According to r2SCAN+rVV10, Ba2IrSi in R3m, rhombohedral has a total DOS at the Fermi energy calculated with SOC of 0.80 per eV per atom.
At the r2SCAN meta-GGA level, Hf3Zn3N in Fd-3m, cubic shows a total DOS at the Fermi energy calculated with SOC of 0.46 per eV per atom and a cohesive energy with SOC of 4.69 eV per atom.
According to r2SCAN meta-GGA, IrCu5 in C2/m, monoclinic has a total DOS at the Fermi energy calculated with SOC of 0.54 per eV per atom and a cohesive energy with SOC of 4.26 eV per atom.
At the r2SCAN meta-GGA level, Ta3Mo5 in P2/m, monoclinic shows a total DOS at the Fermi energy calculated with SOC of 0.48 per eV per atom.
At the r2SCAN meta-GGA level, VFe5Pt6 in Cmmm, orthorhombic shows a total DOS at the Fermi energy calculated with SOC of 0.52 per eV per atom and a cohesive energy with SOC of 5.28 eV per atom.
According to r2SCAN meta-GGA, CuHfSn2S5 in Cmc2_1, orthorhombic has a total DOS at the Fermi energy calculated with SOC of 0.41 per eV per atom.
According to r2SCAN meta-GGA, CaAu3Ge2 in C2/m, monoclinic has a total DOS at the Fermi energy calculated with SOC of 0.32 per eV per atom.
At the r2SCAN meta-GGA level, Sc5W2C7 in Cmmm, orthorhombic shows a total DOS at the Fermi energy calculated with SOC of 0.20 per eV per atom and a cohesive energy with SOC of 6.90 eV per atom.
According to r2SCAN meta-GGA, CrCoIr6 in P-6m2, hexagonal has a total DOS at the Fermi energy calculated with SOC of 0.78 per eV per atom and a cohesive energy with SOC of 5.89 eV per atom.
According to r2SCAN+rVV10, RhAuBi6 in R-3, rhombohedral has a total DOS at the Fermi energy calculated with SOC of 0.46 per eV per atom.
According to r2SCAN meta-GGA, FeRhIrPt in Pmmm, orthorhombic has a total DOS at the Fermi energy calculated with SOC of 0.70 per eV per atom and a cohesive energy with SOC of 5.52 eV per atom.
According to r2SCAN meta-GGA, Nb14RuIr in Cmmm, orthorhombic has a total DOS at the Fermi energy calculated with SOC of 0.84 per eV per atom and a cohesive energy with SOC of 6.52 eV per atom.
According to r2SCAN meta-GGA, Ta14Ni in P42/mnm has a total DOS at the Fermi energy calculated with SOC of 0.84 per eV per atom and a cohesive energy with SOC of 7.34 eV per atom.
According to r2SCAN meta-GGA, Ti3Ta2C4 in C2/m, monoclinic has a total DOS at the Fermi energy calculated with SOC of 0.28 per eV per atom and a cohesive energy with SOC of 7.49 eV per atom.
At the r2SCAN meta-GGA level, Sc3PdPtIn3 in P-6, hexagonal shows a total DOS at the Fermi energy calculated with SOC of 0.52 per eV per atom.
According to r2SCAN meta-GGA, La3Au7Ga4 in C2/m, monoclinic has a total DOS at the Fermi energy calculated with SOC of 0.55 per eV per atom.
At the r2SCAN meta-GGA level, TaAuZn2 in P4mm shows a total DOS at the Fermi energy calculated with SOC of 0.28 per eV per atom.
According to r2SCAN+rVV10, SrAuVTe3 in P21/m has a total DOS at the Fermi energy calculated with SOC of 0.59 per eV per atom.
At the r2SCAN meta-GGA level, tetragonal HgO shows a total DOS at the Fermi energy calculated with SOC of 0.23 per eV per atom.
At the r2SCAN meta-GGA level, Hf6CrTe2 in P-62m, hexagonal shows a total DOS at the Fermi energy calculated with SOC of 0.58 per eV per atom.
At the r2SCAN meta-GGA level, TiRhPtAl in I-4m2, tetragonal shows a total DOS at the Fermi energy calculated with SOC of 0.22 per eV per atom and a cohesive energy with SOC of 5.72 eV per atom.
According to r2SCAN meta-GGA, Cu6AuSn in P-6m2, hexagonal has a total DOS at the Fermi energy calculated with SOC of 0.30 per eV per atom.
According to r2SCAN+rVV10, La3Sb2As in Immm, orthorhombic has a total DOS at the Fermi energy calculated with SOC of 0.09 per eV per atom.
At the r2SCAN meta-GGA level, WNi6Rh in I4/mmm shows a total DOS at the Fermi energy calculated with SOC of 1.02 per eV per atom and a cohesive energy with SOC of 5.03 eV per atom.
At the r2SCAN meta-GGA level, Pu2O2Te in I4/mmm shows a total DOS at the Fermi energy calculated with SOC of 0.44 per eV per atom.
According to r2SCAN meta-GGA, Y2IrPd in P4/mmm has a total DOS at the Fermi energy calculated with SOC of 0.64 per eV per atom.
According to r2SCAN meta-GGA, Zr6NiSn2 in P-62m has a total DOS at the Fermi energy calculated with SOC of 0.82 per eV per atom.
According to r2SCAN meta-GGA, Pd6SnSbTe in I4mm, tetragonal has a total DOS at the Fermi energy calculated with SOC of 0.30 per eV per atom.
At the r2SCAN meta-GGA level, WCrMnAl in F-43m, cubic shows a total DOS at the Fermi energy calculated with SOC of 0.73 per eV per atom and a cohesive energy with SOC of 4.50 eV per atom.
According to r2SCAN meta-GGA, IrAg2Zn3 in Cmmm, orthorhombic has a total DOS at the Fermi energy calculated with SOC of 0.24 per eV per atom.
According to r2SCAN meta-GGA, RaMgPb in P4/nmm, tetragonal has a total DOS at the Fermi energy calculated with SOC of 0.06 per eV per atom.
At the r2SCAN meta-GGA level, RhTa3S6 in P6322 shows a total DOS at the Fermi energy calculated with SOC of 0.35 per eV per atom and a cohesive energy with SOC of 5.67 eV per atom.